First-principles data

Li2Fe2CS (P4mm)
functional: DFT (PBEsol)
conventional cell volume (6 atoms): 66.18 Å³

Al$_4$Te$_3$SeAt$_4$ (P1)
functional: HSE06+D3(BJ)
cell volume: 403.8 Å³
number of formula units Z: 1

LaScIn (P4/nmm)
functional: r2SCAN+SOC
conventional cell volume (6 atoms): 180.7 Å³

NiBa$_2$Si (Pbcm)
functional: DFT (r2SCAN)
unit-cell volume (Z = 4): 447.5 Å³

AlCo$_4$RuSi$_4$ (Amm2)
functional: PET-OMat-S (machine-learned potential)
cell volume: 227.7 Å³
number of formula units Z: 2

ordered Cs$_{0.5}$K$_{0.5}$Li$_2$As$_{0.5}$P$_{0.5}$ (Pmm2)
functional: hybrid DFT (HSE06)
cell volume V (8 atoms): 195.4 Å³

EuCd2P2 (P-3m1)
functional: DFT (r2SCAN)
unit cell volume: 115.8 Å³
number of atoms in the cell: 5

Zn$_2$PdBaSi (I4mm)
functional: rVV10
cell volume (Z = 2): 215.1 Å³

Ir$_4$MnV$_3$ (Cmmm)
functional: DFT (r2SCAN)
unit-cell volume: 219.7 Å³
number of formula units Z: 2

AgCu$_2$Si$_3$P$_3$S$_3$ (P31m)
functional: DFT (r2SCAN)
unit cell volume: 222.0 Å³
number of atoms in the cell: 12

PtNi$_3$La$_2$Ge$_4$ (P$\bar{4}$m2)
functional: r2SCAN+rVV10
conventional cell volume (Z = 1): 173.8 Å³
volume per atom: 17.38 Å³

NiCoRh$_2$Sc$_4$ (C2/m)
functional: PET-OMat-S (machine-learned potential)
cell volume (Z = 2): 260.8 Å³